orthorhombic Cs1 Na1 Pd1 Se2 in Imm2 was studied in DFT-LDA, where its computed band gap equals 0.6 eV.

Within r2SCAN meta-GGA, a (100)-oriented surface of monoclinic O6 Sn1 Ta2 in C2 is found to have a surface energy of 0.6 J/m2.

Within r2SCAN meta-GGA, tetragonal Co5 Ta1 V2 in I4/mmm is found to have a Curie temperature of 400 K, a mean field temperature of 538 K, a Curie Weiss temperature of 528 K and a magnon bandwidth of 360 meV.

Within DFT (PBEsol), tetragonal Cu2 Ir1 Mo4 Rh1 in P4/mmm is found to have a volume of 14 Å³/atom.

Within r2SCAN meta-GGA, cubic O6 Ru1 Sr2 Tl1 in Fm-3m (remark: not the ground state) is found to have a net magnetic moment of 0.3 μB/atom.

Within TASK, rhombohedral Pt1 S6 Sn1 Ti1 in R3 (+1% (0001) biaxial strain) is found to have a hole mass (harmonic mean over directions) of 1.164 m_e.

Within DFT (PBEsol), monoclinic ordered K0.5Na1.5S2O5 in Pm (remark: doubtful: the cell and its end members may not have kept one structure) is found to have an energy of mixing from K2S2O5 and Na2S2O5 in the P21/m structure of 15.43 meV/atom.

Within PBEsol+DMFT at 600 K with a fixed double counting, paramagnetic, VMnGa5 in P4/mbm (double counting: fixed, bands: pbesol, kelvin: 600) is found to have a paramagnet's gap by DMFT of 0.0 eV, a paramagnet's largest lasting local moment along one axis by DMFT of 2.43 μB and a largest instantaneous local moment along one axis by DMFT of 2.91 μB.

Within r2SCAN+rVV10, orthorhombic Mg1 S4 Sb2 in Cmc2_1 is found to have a volume of 24 Å³/atom.

The (100) surface of LiCl in P42/mnm (13.1 Å film) was studied in DFT-LDA, where its surface electron affinity equals 2.2 eV.

Within DFT (PBEsol), a (10-10)-oriented surface of trigonal Cd6 Se5 Te1 in P31m (6.5 Å thick film) is found to have a surface ionization energy of 5.7 eV.

hexagonal S1 Sn2 in P6_3/mmc was studied in DFT-LDA, where its volume equals 23 Å³/atom.

Within r2SCAN+rVV10, monoclinic C6H18CaN2O7 in C2/c is found to have a distance to the next valence band of 0.00 eV.

P-type transport in orthorhombic Ba1 O4 Y2 in Cmcm was studied in HSE06 + SOC, where its Seebeck coefficient at 600 K (doping 1e+18 per cm³) equals 818 μV/K, its Seebeck coefficient at 600 K (doping 1e+19 per cm³) equals 620 μV/K, its Seebeck coefficient at 600 K (doping 1e+20 per cm³) equals 422 μV/K and its Seebeck coefficient at 600 K (doping 1e+21 per cm³) equals 226 μV/K.

Within r2SCAN meta-GGA, tetragonal Fe1 Pt9 Sc2 in P4/mmm is found to have a field gradient Vzz (Sc) of 0.01 ×10²¹ V/m², a field gradient Vzz (Fe) of -0.47 ×10²¹ V/m² and a field gradient's asymmetry (Fe) of 0.00.

rhombohedral Mo4 Pt1 in R-3m was studied in DFT (PBEsol), where its lowest optical phonon at the zone centre (negative if imaginary) equals 107.3 cm⁻¹.

Within r2SCAN+rVV10, orthorhombic ordered FrBr0.25Cl0.75 in Cmmm is found to have a mean Bader basin volume (Fr) of 45.4 Å³, a mean Bader basin volume (Br) of 46.9 Å³ and a mean Bader basin volume (Cl) of 40.1 Å³.

monoclinic Cl2 O2 Sn2 Zn1 in C2/m was studied in HSE06 hybrid DFT, where its computed smallest direct gap equals 3.535 eV.

In experiments on Mn1 Ni3 (L1_2, Pm-3m), the saturation magnetisation is 1 T. rhombohedral Mn1 Ni3 in R-3m was studied in r2SCAN + SOC, where its spin magnetisation equals 1.46 T.

Within r2SCAN meta-GGA, hexagonal Cd1 Pd1 in P6_3/mmc is found to have a density of 10.49 g/cm³, a cohesive energy of 2.90 eV/atom and a states at Fermi level of 0.35 per eV per atom.

Within r2SCAN+DMFT at 600 K, tetragonal Ba2 Mo1 O6 Tc1 in P4/mmm (double counting: following, bands: r2scan, kelvin: 600) is found to have a magnetic ions' share of the states at the poorer edge of the gap by DMFT, taken as 0 if there is no gap or a wide band sets it of 0.00 %.

Within r2SCAN+rVV10, Mg2ZnTe3 in Cc is found to have a highest phonon frequency of 286 cm-1, a highest longitudinal phonon frequency at gamma of 286 cm-1, a mean phonon frequency of 149 cm-1, a Debye temperature of the mean phonon frequency of 287 K, a widest phonon gap of 59 cm-1 and a zero point energy of 27.8 meV/atom.

orthorhombic In2 S5 Sr2 in Ima2 was studied in B1WC, where its computed smallest direct gap equals 1.448 eV.

Sc5Co4Au in P4/mmm was studied in r2SCAN meta-GGA, where its elastic constant (C11) equals 185 GPa, its elastic constant (C12) equals 53.7 GPa, its elastic constant (C13) equals 67.2 GPa, its elastic constant (C33) equals 184 GPa, its elastic constant (C44) equals 57.9 GPa and its elastic constant (C66) equals 58.8 GPa.